DFT results

crystal  symmetry  case  functional  net magnetic moment μ [μB per atom]
Mo₂Cr₃B₄  P2₁/c, #14  -  r2SCAN  0.00
tetrapalladium sulfide  P4̄2₁c, #114  -  r2SCAN+rVV10  0.00
Zr₂VS₄Te₂  Cm, #8  +4.5% shear strain between [010] and [001]  HSE06+D3(BJ)  0.20
Rb₂PuO₂Cl₄  C2/m, #12  -  optB88-vdW+U+SOC  0.18